Computed values

[DFT (r2SCAN)] Ba3Mg9Zn2 (Immm): mean Bader basin volume (Ba) = 33.1 Å³, mean Bader basin volume (Mg) = 24.1 Å³, mean Bader basin volume (Zn) = 51.4 Å³
[DFT (r2SCAN)] SrMgPdZn2 (Imm2): mean Bader basin volume (Sr) = 19.6 Å³, mean Bader basin volume (Mg) = 7.9 Å³, mean Bader basin volume (Pd) = 30.4 Å³, mean Bader basin volume (Zn) = 24.4 Å³
[r²SCAN+rVV10] zinc bromide (I41/acd): mean Bader basin volume (Zn) = 13.6 Å³, mean Bader basin volume (Br) = 36.0 Å³
[DFT (r2SCAN)] Ca3NiSi2 (Pnma): mean Bader basin volume (Ca) = 15.6 Å³, mean Bader basin volume (Ni) = 21.6 Å³, mean Bader basin volume (Si) = 37.0 Å³
[DFT (r2SCAN)] Mg2Ag2Al (C2/c): mean Bader basin volume (Mg) = 6.5 Å³, mean Bader basin volume (Ag) = 27.4 Å³, mean Bader basin volume (Al) = 22.2 Å³
[DFT (r2SCAN)] CaIr2ZnSi (P4/nmm): mean Bader basin volume (Ca) = 12.6 Å³, mean Bader basin volume (Ir) = 24.8 Å³, mean Bader basin volume (Zn) = 13.8 Å³, mean Bader basin volume (Si) = 9.4 Å³
[r²SCAN+rVV10] SrLa2Te3 (Immm): mean Bader basin volume (Sr) = 19.9 Å³, mean Bader basin volume (La) = 25.2 Å³, mean Bader basin volume (Te) = 45.6 Å³
[DFT (r2SCAN)] Ca2Cu4AuAs3 (P-4m2): mean Bader basin volume (Ca) = 13.7 Å³, mean Bader basin volume (Cu) = 14.4 Å³, mean Bader basin volume (Au) = 22.8 Å³, mean Bader basin volume (As) = 23.0 Å³
[r²SCAN+rVV10] Ra3SrS4 (Cmmm): mean Bader basin volume (Ra) = 31.7 Å³, mean Bader basin volume (Sr) = 20.7 Å³, mean Bader basin volume (S) = 38.2 Å³
[r²SCAN+U] monoclinic iron phosphate: mean Bader basin volume (Fe) = 8.9 Å³, mean Bader basin volume (P) = 2.8 Å³, mean Bader basin volume (O) = 16.3 Å³
[r²SCAN+rVV10] C15H11BrN2O (P-1): mean Bader basin volume (C) = 10.0 Å³, mean Bader basin volume (H) = 6.0 Å³, mean Bader basin volume (O) = 18.0 Å³, mean Bader basin volume (N) = 14.9 Å³, mean Bader basin volume (Br) = 34.1 Å³
[r²SCAN+rVV10] InSnF3 (Cm): mean Bader basin volume (In) = 28.1 Å³, mean Bader basin volume (Sn) = 24.2 Å³, mean Bader basin volume (F) = 14.6 Å³
[DFT (r2SCAN)] LaHfSbO6 (P-31c): mean Bader basin volume (La) = 19.5 Å³, mean Bader basin volume (Hf) = 10.0 Å³, mean Bader basin volume (Sb) = 8.9 Å³, mean Bader basin volume (O) = 15.2 Å³
[DFT (r2SCAN)] Ba3Si23 (Pm-3n): mean Bader basin volume (Ba) = 26.4 Å³, mean Bader basin volume (Si) = 20.1 Å³
[DFT (r2SCAN)] Y2MgCo2 (P4/mbm): mean Bader basin volume (Y) = 17.4 Å³, mean Bader basin volume (Mg) = 13.7 Å³, mean Bader basin volume (Co) = 28.2 Å³
[r²SCAN+rVV10] C6H9N3O2 (P21): mean Bader basin volume (C) = 7.9 Å³, mean Bader basin volume (H) = 4.6 Å³, mean Bader basin volume (O) = 17.4 Å³, mean Bader basin volume (N) = 14.5 Å³
[r²SCAN+rVV10] Rb5Cr2S6 (C2/c): mean Bader basin volume (Rb) = 29.6 Å³, mean Bader basin volume (Cr) = 11.4 Å³, mean Bader basin volume (S) = 37.9 Å³
[r²SCAN+rVV10] TlCdBr2F (P21/m): mean Bader basin volume (Tl) = 32.0 Å³, mean Bader basin volume (Cd) = 16.4 Å³, mean Bader basin volume (Br) = 35.0 Å³, mean Bader basin volume (F) = 14.5 Å³
[r²SCAN+U] gillespite-type BaCrSi4O10: mean Bader basin volume (Ba) = 24.5 Å³, mean Bader basin volume (Cr) = 16.6 Å³, mean Bader basin volume (Si) = 2.7 Å³, mean Bader basin volume (O) = 17.6 Å³
[DFT (r2SCAN)] SrPdAu4 (F-43m): mean Bader basin volume (Sr) = 16.8 Å³, mean Bader basin volume (Pd) = 21.9 Å³, mean Bader basin volume (Au) = 20.4 Å³
[DFT (r2SCAN)] Ga2Al2Sn (P4/mbm): mean Bader basin volume (Ga) = 20.9 Å³, mean Bader basin volume (Al) = 14.7 Å³, mean Bader basin volume (Sn) = 24.3 Å³
[DFT (r2SCAN)] Ho2Au5F21 (P-1): mean Bader basin volume (Ho) = 12.0 Å³, mean Bader basin volume (Au) = 18.4 Å³, mean Bader basin volume (F) = 13.7 Å³
[DFT (r2SCAN)] La3In2Ga2 (C2/m): mean Bader basin volume (La) = 26.8 Å³, mean Bader basin volume (In) = 35.8 Å³, mean Bader basin volume (Ga) = 25.2 Å³
[DFT (r2SCAN)] MgRhIn4 (Pmma): mean Bader basin volume (Mg) = 9.3 Å³, mean Bader basin volume (Rh) = 23.0 Å³, mean Bader basin volume (In) = 25.1 Å³